{"compound": "Bi2Sn3Te2S4", "space_group": "R-3m", "method": "HSE06+SOC", "S (undoped, 600 K) [uV/K]": 12}
{"compound": "TaAc2NaO6", "space_group": "P21/c, no. 14", "method": "DFT (r2SCAN)", "ΔE(VB1–VB2) [eV]": 0.00}
{"compound": "Fe2Ge", "space_group": "P-62m, no. 189", "method": "DFT (r2SCAN)", "Fe 3d projected DOS at the Fermi level (states/eV per Fe atom)": 0.50, "Ge 4s projected DOS at the Fermi level (states/eV per Ge atom)": 0.021, "Ge 4p projected DOS at the Fermi level (states/eV per Ge atom)": 0.12}
{"compound": "PbCsAsS4", "space_group": "P21, no. 4", "method": "r2SCAN+rVV10", "⟨V_Bader⟩(Cs) [Å³]": 38.3, "⟨V_Bader⟩(Pb) [Å³]": 24.2, "⟨V_Bader⟩(As) [Å³]": 13.6, "⟨V_Bader⟩(S) [Å³]": 31.6}
{"compound": "Rb6Li2MnW6O24·12H2O", "space_group": "R-3m, no. 166", "method": "r2SCAN+U+rVV10", "remark": "the magnetic order is undecided", "net magnetic moment μ [μB per atom]": 0.04}
{"compound": "MnSrCs2Cl6", "space_group": "Fm-3m, no. 225", "method": "r2SCAN+U+rVV10", "net magnetic moment μ [μB per atom]": 0.00}
{"compound": "hexagonal beryllium oxide (10-10) covered by face-centered cubic silver (110)", "method": "r2SCAN+rVV10", "remark": "this method failed a lab check: work of separation", "ideal work of separation [J m-2]": 0.653}
{"compound": "InNa2CsBr6", "space_group": "R3, no. 146", "method": "r2SCAN+rVV10", "conduction-band effective mass parallel to the ab plane [m0]": 0.70, "electron mass parallel to the c-axis [m0]": 1.2}